Within r2SCAN+U, CrIrO$_4$ in Cmmm is found to have a Cr 3d orbital occupancy per atom of 4.0, a centre of gravity of the occupied Cr 3d states with respect to the Fermi energy of -2.90 eV, an Ir 5d orbital occupancy per atom of 6.5, a centre of gravity of the occupied Ir 5d states with respect to the Fermi energy of -3.87 eV, an O 2p orbital occupancy per atom of 4.9 and a centre of gravity of the occupied O 2p states with respect to the Fermi energy of -4.46 eV.

Within WC, Pb4S3Te in C2/m (remark: doubtful: it includes the strain energy of another functional's geometry) is found to have a formation energy of -0.48 eV per atom.